First-principles data

crystal; symmetry; case; functional; remark; defect formation enthalpy ΔHf [eV]
Ba3Ta6Si4O26; P-62m, #189; neutral missing tantalum atom (v_{Ta}), Ta-rich regime; r2SCAN; -; 16.6
Cu2ZnSnSeTe3; Cm, #8; neutral missing tin atom (v_{Sn}), 32-site supercell, all Δμ = 0 relative to the elemental phases; PET-MAD-S 1.6 (machine-learned potential); -; 2.3
Ag3AsS4; Pmn21, #31; neutral missing arsenic atom (v_{As}), As-rich regime; r2SCAN; ends as S on As's site beside a vacancy of S; 2.2
WO3; P21/c, #14; neutral missing tungsten atom (v_{W}), W-rich regime; r2SCAN; -; 13.6
wurtzite ZnSe; P63mc; neutral Se vacancy, Se-rich; r2SCAN; -; 4.0
NbO2; P21/c, #14; neutral missing oxygen atom (v_{O}), 4e (0.12, 0.73, 0.4), O-rich environment; r2SCAN; -; 6.2
Ta5GaSi2; I4/mcm, #140; neutral missing gallium atom (v_{Ga}), 32-site supercell, all Δμ = 0 relative to the elemental phases; PBEsol; -; 4.4
CoNi5S8; I-4m2, #119; neutral sulfur self-interstitial (S_{i}), 28-site supercell, all Δμ = 0 relative to the elemental phases; vdW-DF2; doubtful: it includes the strain energy of another functional's geometry; 4.7